According to GGA-PBEsol, 4H-ZnS (initial space group P63mc) has an E − E(P3m1) of 0.81 meV per atom.
At the r²SCAN level, HfZnN2 [I-42d, No. 122] shows an E − E(P3m1) of 97.92 meV per atom.